Computed values

Crystal, Space group, Method, Result
alpha-lead dioxide, Pbcn, r2SCAN, cell volume V 164.4 Å³; number of atoms in the cell 12
MoNb2Hf, Cmmm, MACE-MPA-0 (machine-learned potential), cell volume V 146.7 Å³; number of formula units Z 2
HfCdAg2Te4, P-42m, r2SCAN+rVV10, cell volume V 269.1 Å³; number of atoms in the cell 8
chalcopyrite copper indium diselenide, I-42d, revPBE, cell volume V 418.4 Å³; number of atoms in the cell 16; volume per atom 26.15 Å³